Sc2ZrTiN4 (P2/m) / DFT (r2SCAN) / color coordinate L*: 53 / CIE a*: 36 / b*: 9 / C*ab: 38
La3Ta2N5S2 (I4/mmm) / DFT (r2SCAN) (remark: has imaginary modes) / high-frequency dielectric constant ε∞: 10.3 / real part of the refractive index: 3.22 / n_max − n_min: 0.458 / sub-gap reflectivity R: 0.276 / electronic polarizability αe: 35.2 Å³ per formula unit / maximum polar LO phonon wavenumber: 979 1/cm
MoTi5N6 (P4/mmm) / r2SCAN+SOC / formation energy: -1.65 eV atom⁻¹
Ac2FeN3 (Immm) / DFT (r2SCAN) / magnetic moment: 0.00 Bohr magnetons per atom
Al2PAs (R3m), (0001)-plane biaxial strain: +2.25% / PET-OMat-S+D3(BJ) (machine-learned potential) / average volume per atom: 22.2 Å^3/atom
Y2CoAgC (P4/mmm) / DFT (r2SCAN) / ε″ (interband, 3 eV): 9.9 / ε″ (interband, 5 eV): 4.8
Ti2Pd2GaBi (I-42d) / DFT (r2SCAN) / modulus of rigidity: 45.3 GPa / Young's modulus of elasticity: 121 GPa / ν: 0.34 / calculated density: 8.46 g/cm^3 / bulk modulus: 123 GPa / universal anisotropy factor AU: 0.40
NaBiRhO4 (Imma) / hybrid DFT (HSE06) / calculated band gap in the presence of spin-orbit coupling: 0.00 eV